Simulation summary

Task: estimate the r2SCAN result for cubic PdCsF3 (Pm-3m) (at 300 kelvin).
Answer: frequency below which heat is carried (50%) 78 cm-1 and frequency below which heat is carried (90%) 174 cm-1

Task: estimate the r2SCAN result for triclinic PbC4NH5S2 (P-1).
Answer: electron effective mass 1.30 electron masses